Calculated properties

[HSE06] hexagonal Li6Tc3N6HF2 (space group #193): volume of the unit cell = 306.7 Å³, number of formula units Z = 2
[PBEsol] monoclinic Rb2Li2GeO4 (space group #12): volume of the unit cell (18 atoms) = 221.4 Å³, volume per atom = 12.30 Å³
[PBEsol] CuAu-ordered copper indium ditelluride (space group #115): volume of the unit cell = 118.5 Å³, number of formula units Z = 1, volume per atom = 29.61 Å³
[PBEsol] In2Al2As3Bi (space group R3m): volume of the unit cell (hexagonal axes) = 659.8 Å³, number of formula units Z = 3
[PET-OMat-S (machine-learned potential)] B2 ruthenium monosilicide: volume of the unit cell (Z = 1) = 25.31 Å³
[HSE06+D3(BJ)] trigonal copper monoxide (space group #154): volume of the unit cell (Z = 3) = 55.28 Å³
[HSE06+D3(BJ)] C8H6N2S6 (space group P21/c): volume of the unit cell (Z = 2) = 588.6 Å³
[r²SCAN] rhombohedral SrRhIr2Ga4 (space group #166): volume of the unit cell (hexagonal axes) = 425.3 Å³, number of formula units Z = 3
[r²SCAN+rVV10] monoclinic GeNb2Te4 (space group #14): volume of the unit cell = 373.4 Å³, number of atoms in the cell = 14
[LDA+U] CaZnCu4O6 (space group Pmm2): volume of the unit cell (Z = 1) = 121.3 Å³, volume per atom = 10.11 Å³
[PBEsol] trigonal MgDy2S3 (space group #164): volume of the unit cell (6 atoms) = 118.4 Å³
[MACE-MPA-0 (machine-learned potential)] tetragonal Cs2CuAuCl6 (space group #139): volume of the unit cell (Z = 2) = 610.0 Å³
[r²SCAN+rVV10] tetragonal Sc2Pt10SiGe (space group #139): volume of the unit cell (28 atoms) = 439.7 Å³, volume per atom = 15.71 Å³
[PBE] rocksalt lead monotelluride: volume of the unit cell (Z = 4) = 285.4 Å³
[r²SCAN] fluorite-type cobalt disilicide (space group #225): volume of the unit cell (12 atoms) = 150.1 Å³
[rev-vdW-DF2] MAX-phase Mo2GaC: volume of the unit cell (8 atoms) = 105.9 Å³
[LDA] monoclinic WMo3O12 (space group #6): volume of the unit cell = 190.7 Å³, number of formula units Z = 1
[BEEF-vdW] tetragonal bismuth copper selenium oxide (space group #129): volume of the unit cell = 146.1 Å³, number of formula units Z = 2, volume per atom = 18.26 Å³
[PET-OMat-S (machine-learned potential)] tetragonal RuIn3 (space group #136): volume of the unit cell (16 atoms) = 369.7 Å³
[r²SCAN] monoclinic MgRh2Ge2 (space group #11): volume of the unit cell = 161.2 Å³, number of atoms in the cell = 10, volume per atom = 16.12 Å³
[PBEsol] tetragonal Y5IrZn4 (space group #123): volume of the unit cell = 213.3 Å³, number of atoms in the cell = 10
[SevenNet-0 (machine-learned potential)] tetragonal MgAl2ZrO6 (space group #123): volume of the unit cell = 98.00 Å³, number of formula units Z = 1
[mBEEF] cubic Na2TiTeO6 (space group #225): volume of the unit cell (Z = 4) = 449.9 Å³, volume per atom = 11.25 Å³
[r²SCAN] cubic silver monochloride (space group #221): volume of the unit cell = 39.12 Å³, number of atoms in the cell = 2
[r²SCAN] cubic Cu7AsS6 (space group #198): volume of the unit cell (56 atoms) = 926.2 Å³, volume per atom = 16.54 Å³
[r²SCAN] monoclinic Al3In3SbAs4P (space group #8): volume of the unit cell (Z = 2) = 625.9 Å³, volume per atom = 26.08 Å³
[r²SCAN] monoclinic CaAlO2 (space group #7): volume of the unit cell (Z = 20) = 1009 Å³, volume per atom = 12.61 Å³
[r²SCAN] orthorhombic YTaN (space group #63): volume of the unit cell = 195.0 Å³, number of formula units Z = 4
[r²SCAN] CeMn2 (space group Fd-3m): volume of the unit cell = 471.8 Å³, number of atoms in the cell = 24
[PBEsol] ScGa11Ge6O30 (space group P1) (remark: doubtful: the cell isn't fully relaxed): volume of the unit cell (Z = 1) = 538.2 Å³
[r²SCAN+D3(BJ)] monoclinic InScO2 (space group #12): volume of the unit cell = 120.8 Å³, number of atoms in the cell = 8
[r²SCAN] tetragonal YPd8Cu4 (space group #139): volume of the unit cell (Z = 2) = 386.6 Å³